Computed values

With r2SCAN+U shifted to the HSE06 gap, we obtain for trigonal Ac1 O6 U1 Zr1 (P-31c) a n(0) of 1.97, an optical permittivity ε_opt of 3.87, a 589 nm refractive index of 2.00, an optical anisotropy Δn in the long-wavelength limit of 0.127, a Δn(589 nm) of 0.139 and a V-number of 37.
With PET-OMat-S+D3(BJ) (machine-learned potential), we obtain for a sheet of W5S7Se3 (Cm) (1 layer) an energy of cleavage of 0.52 J m-2.
Calculations on amorphous indium-germanium-tellurium (5 at.% In, 23 at.% Ge and 72 at.% Te) with r2SCAN+rVV10 (remark: a learned potential made the glass) yield a dens. of 5.45 g cm⁻³.
With r2SCAN, we obtain for hexagonal Ba3 Ca1 Sr3 (P63/m) a volume per atom of 58.2 Å^3/atom.
Calculations on tetragonal Fe14 Ir1 Rh1 (P4/mmm) with r2SCAN yield a log-log slope of magnetic moment versus volume of 0.54 and a B of 189 GPa.
Calculations on TaNi4Pd (F-43m) with r2SCAN yield an imaginary part of the interband dielectric function at 0.5 eV of 64, an imaginary part of the interband dielectric function at 0.75 eV of 92, an imaginary part of the interband dielectric function at 1 eV of 71, an imaginary part of the interband dielectric function at 1.25 eV of 59, an imaginary part of the interband dielectric function at 1.5 eV of 36 and an imaginary part of the interband dielectric function at 2 eV of 26.
With MVS, we obtain for Zn2GeSiN4 (I-42m) an electron effective mass of 0.27 mₑ.
With r2SCAN, we obtain for tetragonal Ca3 Pd2 Pt1 (P4/mmm) a width of the hyperbolic frequency range of 0.00 eV and a mean interband ε″ (800–2500 nm) of 42.
Calculations on orthorhombic Al2 As6 Sr5 (Pbam) with r2SCAN+rVV10 shifted to the HSE06 gap yield a n(0) of 2.98, an optical permittivity ε_opt of 8.88, a 589 nm refractive index of 3.43, an optical anisotropy Δn in the long-wavelength limit of 0.207, a Δn(589 nm) of 0.258 and a direct absorption edge (α = 1 μm⁻¹) of 1.47 eV.
With r2SCAN, we obtain for tetragonal Ce1 Ir1 Pt1 Si2 (P4/nmm) a ρλ product along the least favorable axis of 55.1 ×10⁻¹⁶ Ω m².
Calculations on the hexagonal MoS2(0001)/orthorhombic BaCu2Se2(100) heterojunction with r2SCAN+rVV10 with HSE06 band edges yield a valence band discontinuity ΔE_v (positive if higher in MoS2) of -0.31 eV and a conduction band discontinuity ΔE_c (positive if higher in MoS2) of -0.55 eV.
Calculations on orthorhombic Au2 Ba6 Pd1 (Pnnm) with linear response in r2SCAN yield a dimensionless e-ph coupling constant of 0.205.